DFT results

Q: What does DFT (r2SCAN) give for NaCl-type MgSe?
A: The Frohlich mass (hole) is 1.0 m_e and the Frohlich mass (electron) is 0.31 m_e.